When hexagonal GaHf2N in P6_3/mmc, #194 is calculated with PET-OMAD-S (machine-learned potential), the lowest Γ-point phonon frequency excluding acoustic modes (imaginary reported as negative) is 54.19 1/cm.